[r²SCAN] SrTaRh2 (space group P4/mmm, No. 123): tantalum 5d occupation number per atom = 3.8, mean energy of the filled tantalum 5d states measured from the Fermi level = -3.41 eV, rhodium 4d occupation number per atom = 8.4, mean energy of the filled rhodium 4d states measured from the Fermi level = -2.82 eV
[r²SCAN] Mg4Au2Zn (space group R-3m, No. 166): gold 5d occupation number per atom = 9.8, mean energy of the filled gold 5d states measured from the Fermi level = -5.29 eV, zinc 3d occupation number per atom = 10, mean energy of the filled zinc 3d states measured from the Fermi level = -7.81 eV
[r²SCAN] CaAc2PtO6 (space group P2_1/c, No. 14): oxygen 2p occupation number per atom = 4.9, O 2p-band center vs. VBM (occupied states) = -2.73 eV
[r²SCAN] RhIn2Sn (space group Cmcm, No. 63): rhodium 4d occupation number per atom = 8.5, mean energy of the filled rhodium 4d states measured from the Fermi level = -2.60 eV, indium 5s occupation number per atom = 1.1, mean energy of the filled indium 5s states measured from the Fermi level = -5.80 eV, indium 5p occupation number per atom = 2.0, mean energy of the filled indium 5p states measured from the Fermi level = -3.80 eV
[r²SCAN] Sr2MgAg4In3 (space group P-4m2): silver 4d occupation number per atom = 9.8, mean energy of the filled silver 4d states measured from the Fermi level = -5.10 eV, indium 5s occupation number per atom = 1.5, mean energy of the filled indium 5s states measured from the Fermi level = -5.54 eV, indium 5p occupation number per atom = 2.8, mean energy of the filled indium 5p states measured from the Fermi level = -2.03 eV
[r²SCAN] Sc2RhGa (space group P4/mmm, No. 123): scandium 3d occupation number per atom = 1.8, mean energy of the filled scandium 3d states measured from the Fermi level = -2.29 eV, rhodium 4d occupation number per atom = 8.4, mean energy of the filled rhodium 4d states measured from the Fermi level = -2.91 eV, gallium 4s occupation number per atom = 1.2, mean energy of the filled gallium 4s states measured from the Fermi level = -6.62 eV
[r²SCAN] FeNi2RhN (space group P4/mmm, No. 123): iron 3d occupation number per atom = 6.4, mean energy of the filled iron 3d states measured from the Fermi level = -3.44 eV, nickel 3d occupation number per atom = 8.7, mean energy of the filled nickel 3d states measured from the Fermi level = -2.06 eV, rhodium 4d occupation number per atom = 8.4, mean energy of the filled rhodium 4d states measured from the Fermi level = -2.24 eV
[r2SCAN+rVV10] Cu2ZnTe3 (space group Cc, No. 9): tellurium 5p occupation number per atom = 4.7, mean energy of the filled tellurium 5p states measured from the Fermi level = -2.68 eV
[r²SCAN] Ti2VAl (space group Cmcm, No. 63): titanium 3d occupation number per atom = 2.9, mean energy of the filled titanium 3d states measured from the Fermi level = -1.47 eV, vanadium 3d occupation number per atom = 3.8, mean energy of the filled vanadium 3d states measured from the Fermi level = -1.60 eV, aluminum 3p occupation number per atom = 2.7, mean energy of the filled aluminum 3p states measured from the Fermi level = -2.41 eV
[r2SCAN+U] CrHfNbO6 (space group P4_2nm, No. 102): oxygen 2p occupation number per atom = 4.9, O 2p-band center vs. VBM (occupied states) = -3.12 eV
[r²SCAN] CaPt7Sb2P2 (space group I4/mmm): phosphorus 3p occupation number per atom = 3.4, mean energy of the filled phosphorus 3p states measured from the Fermi level = -5.18 eV
[r2SCAN+rVV10] C11H16O2S5 (space group P2_1, No. 4): sulfur 3p occupation number per atom = 3.9, S 3p-band center vs. VBM (occupied states) = -2.79 eV
[r2SCAN+rVV10] BaSeS2 (space group P-42_1m, No. 113): barium 5p occupation number per atom = 6.0, Ba 5p-band center vs. VBM (occupied states) = -12.37 eV, selenium 4p occupation number per atom = 4.1, sulfur 3p occupation number per atom = 4.8, S 3p-band center vs. VBM (occupied states) = -2.42 eV
[r²SCAN] CsSb(AsO4)2 (space group P-3, No. 147): cesium 5p occupation number per atom = 6.0, Cs 5p-band center vs. VBM (occupied states) = -5.08 eV, antimony 5s occupation number per atom = 0.7, Sb 5s-band center vs. VBM (occupied states) = -9.11 eV, antimony 5p occupation number per atom = 1.1, Sb 5p-band center vs. VBM (occupied states) = -5.79 eV
[r²SCAN] La(SeO3)F (space group P-1, No. 2): oxygen 2p occupation number per atom = 4.8, O 2p-band center vs. VBM (occupied states) = -2.26 eV, fluorine 2p occupation number per atom = 5.5, F 2p-band center vs. VBM (occupied states) = -3.10 eV
[r²SCAN] Sc10Sn3Bi3 (space group P-62m): bismuth 6s occupation number per atom = 1.6, mean energy of the filled bismuth 6s states measured from the Fermi level = -11.85 eV, bismuth 6p occupation number per atom = 3.9, mean energy of the filled bismuth 6p states measured from the Fermi level = -3.40 eV
[r²SCAN] Ca8ZnSn2 (space group C2/m, No. 12): zinc 3d occupation number per atom = 10, mean energy of the filled zinc 3d states measured from the Fermi level = -7.10 eV, tin 5s occupation number per atom = 1.7, mean energy of the filled tin 5s states measured from the Fermi level = -7.45 eV, tin 5p occupation number per atom = 4.5, mean energy of the filled tin 5p states measured from the Fermi level = -2.00 eV
[r²SCAN] ScMo2Al (space group F-43m, No. 216): scandium 3d occupation number per atom = 1.9, mean energy of the filled scandium 3d states measured from the Fermi level = -1.88 eV, molybdenum 4d occupation number per atom = 5.3, mean energy of the filled molybdenum 4d states measured from the Fermi level = -1.81 eV, aluminum 3p occupation number per atom = 2.4, mean energy of the filled aluminum 3p states measured from the Fermi level = -2.37 eV
[r²SCAN] Y4InN3 (space group P6_3/mmc, No. 194): nitrogen 2p occupation number per atom = 4.2, mean energy of the filled nitrogen 2p states measured from the Fermi level = -3.51 eV
[r²SCAN] Ba3AgIn3 (space group C2/m, No. 12): barium 5p occupation number per atom = 6.0, mean energy of the filled barium 5p states measured from the Fermi level = -14.08 eV, silver 4d occupation number per atom = 9.8, mean energy of the filled silver 4d states measured from the Fermi level = -4.62 eV, indium 5s occupation number per atom = 1.5, mean energy of the filled indium 5s states measured from the Fermi level = -5.19 eV
[r²SCAN] Zr2ZnAl (space group Cmmm, No. 65): zirconium 4d occupation number per atom = 3.3, mean energy of the filled zirconium 4d states measured from the Fermi level = -1.68 eV, zinc 3d occupation number per atom = 9.9, mean energy of the filled zinc 3d states measured from the Fermi level = -7.21 eV, aluminum 3p occupation number per atom = 2.4, mean energy of the filled aluminum 3p states measured from the Fermi level = -2.55 eV
[r²SCAN] Pd8Ga (space group I4/mmm): palladium 4d occupation number per atom = 9.3, mean energy of the filled palladium 4d states measured from the Fermi level = -2.60 eV, gallium 4s occupation number per atom = 1.1, mean energy of the filled gallium 4s states measured from the Fermi level = -7.15 eV, gallium 4p occupation number per atom = 2.0, mean energy of the filled gallium 4p states measured from the Fermi level = -3.88 eV
[r²SCAN] YB (space group Pnma, No. 62): yttrium 4d occupation number per atom = 1.9, mean energy of the filled yttrium 4d states measured from the Fermi level = -1.88 eV, boron 2p occupation number per atom = 2.6, mean energy of the filled boron 2p states measured from the Fermi level = -3.26 eV
[r2SCAN+U] CdNi2F6 (space group P4_2/mnm, No. 136): cadmium 4d occupation number per atom = 9.9, Cd 4d-band center vs. VBM (occupied states) = -5.37 eV, nickel 3d occupation number per atom = 8.1, Ni 3d-band center vs. VBM (occupied states) = -1.57 eV, fluorine 2p occupation number per atom = 5.8, F 2p-band center vs. VBM (occupied states) = -2.90 eV